Computed values

B1 CsF by HSE → volume of the conventional unit cell 223.9 Å³, number of atoms in the cell 8
LuBrI$_2$ (space group P2$_1$/m) by HSE06+D3(BJ) → volume of the conventional unit cell 273.5 Å³, number of atoms in the cell 8
Pr$_2$Cu$_5$Al$_5$ (space group Pmmm) by r²SCAN → volume of the conventional unit cell (Z = 1) 203.3 Å³
CuPt-ordered Ga$_2$PAs (space group R3m) by r2SCAN+D3(BJ) → volume of the conventional unit cell (hexagonal axes, 12 atoms) 256.9 Å³
Sn$_2$PbSi$_2$Ge$_5$ (space group C2) by GFN1-xTB (tight binding) → volume of the conventional unit cell 529.0 Å³, number of atoms in the cell 20, volume per atom 26.45 Å³
In$_2$Pb (space group C2/m) by r²SCAN → volume of the conventional unit cell 337.4 Å³, number of formula units Z 4
Ca$_6$N$_2$BiSb (space group Fm-3m) by optB88-vdW → volume of the conventional unit cell 933.4 Å³, number of formula units Z 4, volume per atom 23.33 Å³
CaNi$_2$Si (space group Cmcm) by r²SCAN → volume of the conventional unit cell (16 atoms) 266.9 Å³
AgPb$_3$ (space group Pm-3m) by GGA-PBEsol → volume of the conventional unit cell (Z = 1) 106.2 Å³
Na$_3$Ag$_2$Cl$_5$ (space group R-3m) by GGA-PBE → volume of the conventional unit cell (hexagonal axes, 30 atoms) 679.0 Å³, volume per atom 22.63 Å³
LiMoTc$_2$ (space group Fm-3m) by r²SCAN → volume of the conventional unit cell 221.3 Å³, number of atoms in the cell 16, volume per atom 13.83 Å³
tetragonal AgInSe$_2$ by MS-PBEl → volume of the conventional unit cell 455.7 Å³, number of atoms in the cell 16
SrLi$_4$P$_2$ (space group Cmmm) by rev-vdW-DF2 → volume of the conventional unit cell (14 atoms) 265.3 Å³, volume per atom 18.95 Å³
LiMnO$_2$ (space group Pmmn) by r²SCAN → volume of the conventional unit cell (Z = 2) 72.80 Å³, volume per atom 9.100 Å³
Mg$_2$Ir$_3$Si (space group Cmmm) by r²SCAN → volume of the conventional unit cell (12 atoms) 166.7 Å³, volume per atom 13.89 Å³
Rh$_2$BeSi (space group Fm-3m) by r²SCAN → volume of the conventional unit cell 184.5 Å³, number of formula units Z 4
MoCrO6 (space group Amm2) by r2SCAN+rVV10 → volume of the conventional unit cell (Z = 2) 221.3 Å³
ScSb$_{15}$Br$_{48}$ (space group Cm) by HSE06+D3 → volume of the conventional unit cell 4027 Å³, number of formula units Z 2
LiMgNiMoO4 (space group I-4m2) by r2SCAN+U → volume of the conventional unit cell (16 atoms) 153.6 Å³
Cd3Zn2Se5 (space group I-4m2) by LDA → volume of the conventional unit cell 493.8 Å³, number of formula units Z 2, volume per atom 24.69 Å³
C$_2$HgN$_2$Se$_2$ (space group Cmce) by vdW-DF-cx → volume of the conventional unit cell (Z = 4) 590.8 Å³
TlMoF$_8$ (space group I-4m2) by r2SCAN+U → volume of the conventional unit cell 246.2 Å³, number of atoms in the cell 20
CdZnS2 (space group P-4m2) by PBE+D3 → volume of the conventional unit cell 89.60 Å³, number of atoms in the cell 4
Ni2CuGa (space group Pmmn) by r²SCAN → volume of the conventional unit cell (Z = 2) 90.64 Å³